DFT results

At the HSE06 level, Lu (space group P63/mmc) (+2% biaxial strain in the (11-20) plane) shows a near-Fermi-level density of states (DOS, window half-width ≈ 0.2 eV) of 1.611 states/eV per atom, an average Fermi velocity of 3.086 10⁵ m/s, an energy difference ΔE with respect to the unstrained lattice of 5.066 meV per atom and a direction-averaged in-plane stress σip (positive for tension) of 1.358 GPa.

At the r2SCAN+rVV10 level, RbTaI6 (space group F-43m) shows a stiffness coefficient c11 of 14.9 GPa, a stiffness coefficient c12 of 10.0 GPa and a stiffness coefficient c44 of 7.7 GPa.